Simulation summary

Q: What does r2SCAN+U give for Ba2Mn(HPO4)2(H2PO4)2 (No. 14)?
A: The shear modulus is 27.2 GPa, the Young's modulus E is 71.0 GPa, the ν is 0.31, the density is 3.61 g/cm^3, the bulk modulus is 58.4 GPa and the universal anisotropy factor AU is 0.48.

When WB2 (hexagonal) is measured, the density is 12.75 g/cm³.
Task: estimate the r2SCAN meta-GGA result for hP6-tungsten diboride.
Answer: shear modulus 275 GPa, Young's modulus E 643 GPa, ν 0.17, density 11.9 g/cm^3, bulk modulus 319 GPa and universal anisotropy factor AU 0.28

Task: estimate the r2SCAN meta-GGA result for YPdCu4 (No. 216).
Answer: shear modulus 45.9 GPa, Young's modulus E 123 GPa, ν 0.34, density 8.65 g/cm^3, bulk modulus 132 GPa and universal anisotropy factor AU 0.01

Q: What does r2SCAN meta-GGA give for Ir4Zn3Si (No. 139)?
A: The shear modulus is 110 GPa, the Young's modulus E is 287 GPa, the ν is 0.31, the density is 15.5 g/cm^3, the bulk modulus is 249 GPa and the universal anisotropy factor AU is 0.05.

Task: estimate the r2SCAN meta-GGA result for HoScO3 (Pnma).
Answer: shear modulus 90.1 GPa, Young's modulus E 232 GPa, ν 0.29, density 7.08 g/cm^3, bulk modulus 179 GPa and universal anisotropy factor AU 0.19

Q: What does r2SCAN+U give for layered perovskite neodymium dititanate?
A: The shear modulus is 80 GPa and the Young's modulus E is 206 GPa.

Task: estimate the r2SCAN meta-GGA result for La2NiB10 (No. 55).
Answer: shear modulus 159 GPa, Young's modulus E 371 GPa, ν 0.17, density 5.45 g/cm^3, bulk modulus 187 GPa and universal anisotropy factor AU 0.19

Q: What does r2SCAN meta-GGA give for Ca2RhPdP2 (No. 26)?
A: The shear modulus is 44.9 GPa, the Young's modulus E is 116 GPa, the ν is 0.29, the density is 4.98 g/cm^3, the bulk modulus is 87.4 GPa and the universal anisotropy factor AU is 0.57.